{"compound": "SrCuScSe3", "space_group": "Cmcm", "method": "DFT (r2SCAN)", "mean Bader charge (Sr) [e]": 1.53, "mean Bader charge (Cu) [e]": 0.31, "mean Bader charge (Sc) [e]": 1.80, "mean Bader charge (Se) [e]": -1.21}
{"compound": "Ag2MnGeTe4", "space_group": "Pmn21", "method": "r2SCAN+rVV10", "elastic constant (C44) [GPa]": 12.1, "elastic constant (C55) [GPa]": 10.5, "elastic constant (C66) [GPa]": 10.6}
{"compound": "V6CoPd", "space_group": "Pm-3", "method": "hybrid DFT (HSE06)", "calculated band gap [eV]": 0.00}
{"compound": "CuGaS2(110) (I-42d) on a CuAlS2(110) (I-42d) substrate", "method": "r2SCAN+rVV10", "work of separation [J/m²]": 1.49, "shortest distance across [Å]": 2.26, "interface dipole [eV]": -0.07}
{"compound": "P41212 TeO2(101) on Imm2 SrSi6N8(100)", "method": "r2SCAN+rVV10", "work of separation [J/m²]": 2.00, "shortest distance across [Å]": 1.62, "interface dipole [eV]": -0.352}
{"compound": "K3LaBi2S6", "space_group": "C2/m", "method": "r2SCAN+rVV10", "mean electron effective mass [m_e]": 0.87}
{"compound": "YbZn2", "space_group": "Imma", "method": "DFT (r2SCAN)", "permittivity at 633 nm (ε1)": -12, "permittivity at 633 nm (ε2)": 19}
{"compound": "MgCd2Te3", "space_group": "Cc", "system": "Li_Cd center, site at 0.0 0.42 0.0, multiplicity 4, Wyckoff letter a", "method": "r2SCAN+rVV10 with HSE06 band edges", "transition level above valence band (0/-1) [eV]": 0.10, "transition level below conduction band (0/-1) [eV]": 2.05}
{"compound": "InxAl1−xN (x = 0.633)", "space_group": "P63mc", "system": "disordered solid solution", "method": "DFT (r2SCAN)", "mean nearest neighbour distances (In–N) [Å]": 2.15, "mean nearest neighbour distances (Al–N) [Å]": 1.93}
{"compound": "CuMgZnF6", "space_group": "P42nm", "method": "r2SCAN+U", "net magnetic moment [μB/atom]": 0.00}
{"compound": "Na2UO4", "space_group": "Pbam", "method": "DFT (r2SCAN)", "rms displacement along one axis at 298 K (Na) [Å]": 0.115, "rms displacement along one axis at 298 K (U) [Å]": 0.073, "rms displacement along one axis at 298 K (O) [Å]": 0.101}
{"compound": "TiRh2Ni", "space_group": "P4/mmm", "method": "DFT (PBEsol)", "elastic constant C13 [GPa]": 191.5, "elastic constant C33 [GPa]": 345.1, "elastic constant C44 [GPa]": 160.1, "Poisson's ratio (Hill average)": 0.277, "longitudinal speed of sound in a polycrystal [km/s]": 6.435, "transverse speed of sound in a polycrystal [km/s]": 3.575}